First-principles data

Crystal; Symmetry; System; Method; Remark; Result
ordered Zr₀.₅Ti₀.₅Te₂Br₂; C2; -; BEEF-vdW; -; softest optical mode frequency at q = 0 (negative if unstable) 40.05 cm-1
HfZr2Ga9; P4/mmm; -; r²SCAN; -; "interband imaginary permittivity ε″ at 0.5 eV 58; interband imaginary permittivity ε″ at 0.75 eV 44; interband imaginary permittivity ε″ at 1 eV 37; interband imaginary permittivity ε″ at 1.25 eV 29; interband imaginary permittivity ε″ at 1.5 eV 20; interband imaginary permittivity ε″ at 2 eV 16"
K₂HgUI₆; R3; -; r2SCAN+U; -; μ0M 0.045 T
amorphous Hf77Si9Zr9Ta5 oxide; -; -; r2SCAN+rVV10; a learned potential made the glass; "optical relative permittivity ε_opt 4.35; static dielectric constant 20.1"
Ca₂SnGe₂; P4/mbm; -; PBEsol with spin–orbit coupling; -; "SC gap 0.12 meV; London magnetic penetration depth 58 nm; SC coherence length (ξ) 740 nm; γ (with electron-phonon mass enhancement) 6.8 mJ/(K² mol of formula units); N_↑(EF) + N_↓(EF) 0.39 per eV per atom; ħω_p 4.1 eV"
Sc2Ru5InB2; P4/mbm; -; r²SCAN; elastically unstable; density 8.80 g/cm^3
TiTa₄; R3̄m; -; MACE-MPA-0 (machine-learned potential); -; volume 18 Å^3/atom
LaY2TaO7; Cmcm; -; r²SCAN; -; "conduction-band effective mass along c 0.84 m0; electron effective mass along b 2.3 m0; conduction-band effective mass along a 4.2 m0"
Ca6TaO8; I4/mmm; P substituting for O (6-fold site), 1 in 16; LDA; doubtful: it includes the strain energy of another functional's geometry; substitution energy E_sub 6.2 eV
PbHfS₃; Pnma; at 300 K; r2SCAN+rVV10; -; "median heat-carrier MFP 14 nm; median group velocity of heat-carrying phonons 1.5 km/s; median phonon scattering time for heat-carrying modes 12 ps"
RbPuSbO6; Imma; -; HSE06; -; calculated smallest direct band-gap energy Eg,dir 2.48 eV
Sr₆In₅Al; Cmmm; -; r²SCAN; -; density of electronic states at εF 0.51 per eV per atom
C₁₁H₁₃Br₂N₃Ni; P1̄; -; r2SCAN+rVV10; -; "C 2p PDOS per atom integrated over occupied states 2.8; centre of gravity of the occupied C 2p states with respect to the top of the valence band -5.20 eV; Br 4p PDOS per atom integrated over occupied states 5.6; centre of gravity of the occupied Br 4p states with respect to the top of the valence band -1.50 eV"
Ge₂Si₉C; Cm; -; DD-PBE0; -; "calculated maximum bandgap in the neighbourhood of the Fermi energy 0.781 eV; calculated highest occupied to lowest unoccupied eigenvalue gap 0.781 eV"
Ba₅Hf₂N₆; P1̄; -; r²SCAN; -; electron band mass 0.59 m0
PF₅; I4/m; -; r2SCAN+rVV10; -; nearest-neighbour bond length d(P–F) 1.56 Å